DFT results

* CaRh2Sb2 in P4/nmm, #129: r²SCAN unit cell volume (Z = 2) 212.9 Å³
* Zn3Te2Br2 in P-4m2: r²SCAN+rVV10 volume of the conventional unit cell (Z = 1) 198.6 Å³
* CsK3Au2Bi2 in Pm, #6: DFT-LDA conventional cell volume 271.0 Å³, number of atoms in the cell 8, volume per atom 33.88 Å³
* CdFeF5 in P21/c, #14: PBE+U unit-cell volume (28 atoms) 409.9 Å³
* TlSr2MnO5 in P4/mmm, #123: r²SCAN+U cell volume V (Z = 1) 123.8 Å³, volume per atom 13.75 Å³
* Zn2SSe in Amm2, #38: r²SCAN+rVV10 conventional cell volume 158.6 Å³, number of formula units Z 2, volume per atom 19.82 Å³
* FePtNi2 in Pmm2, #25: GGA-PBEsol cell volume (Z = 3) 144.5 Å³
* Ca3N2 in P-3m1, #164: DFT-LDA unit cell volume (5 atoms) 82.73 Å³